Simulation summary

According to vdW-DF3-opt2, the (110) Zr2TiNbN4 surface (P4mm, no. 99) (6.7 Å thick film) (remark: doubtful) has a DOS within ~0.2 eV of EF of 0.478 states/eV per atom.